First-principles data

HSE06+D3 run on GaS in R3m finished: volume of the unit cell (hexagonal axes, Z = 6) = 249.7 Å³
r²SCAN run on Sr₃PbSc₂As₂O₁₂ in Pn-3m finished: conventional cell volume (40 atoms) = 480.0 Å³, volume per atom = 12.00 Å³
r²SCAN+rVV10 run on Cr2SnSe5 in Fddd finished: unit cell volume (128 atoms) = 2916 Å³
vdW-DF-C09 run on A-type Lu₂O₃ in P-3m1 finished: unit cell volume (5 atoms) = 62.84 Å³